DFT results

r²SCAN predicts that rhombohedral CuCrS2 (copper chromium disulfide) [#160] has a switching energy barrier ΔE (upper limit) of 160 meV/atom, a potential-well depth of the polar phase (upper limit) of 35.4 meV/atom and an energy of the nonpolar reference structure relative to the polar phase of 35.4 meV/atom.